When C26H16N8O4 (P-1) is calculated with r²SCAN+rVV10, the CBM effective mass is 4.60 m_0.